DFT results

GeTe2 (P-3m1) by GGA-PBEsol -> unit cell volume (3 atoms) 80.00 Å³